First-principles data

Task: estimate the PET-OMat-S+D3(BJ) (machine-learned potential) result for AlB7N8 (Imm2, no. 44).
Answer: volume of the unit cell 298.1 Å³, number of formula units Z 2 and volume per atom 9.315 Å³

Task: estimate the r2SCAN meta-GGA result for Ba3CaGe2O9 (P-3m1).
Answer: unit cell volume 204.9 Å³, number of atoms in the cell 15 and volume per atom 13.66 Å³

Task: estimate the GGA-PBEsol result for NiAl (P213).
Answer: unit cell volume 95.85 Å³, number of formula units Z 4 and volume per atom 11.98 Å³

Q: What does rev-vdW-DF2 give for HfP (P63/mmc, no. 194)?
A: The unit cell volume is 73.02 Å³, the number of formula units Z is 2 and the volume per atom is 18.26 Å³.

Task: estimate the r2SCAN meta-GGA result for Ba2O3Zn (Immm, no. 71).
Answer: unit cell volume 204.0 Å³ and number of formula units Z 2

Q: What does GGA-PBEsol give for Pt2CuAl (Pmmm)?
A: The unit cell volume is 54.43 Å³, the number of formula units Z is 1 and the volume per atom is 13.61 Å³.

Task: estimate the GGA-PBEsol result for MgTaTi (P4/nmm, no. 129).
Answer: volume of the conventional unit cell 113.1 Å³ and number of formula units Z 2

Task: estimate the PBE0-1/3 result for ordered Cd0.6Mg0.4Se0.8Te0.2 (Imm2, no. 44).
Answer: unit cell volume 575.8 Å³ and number of atoms in the cell 20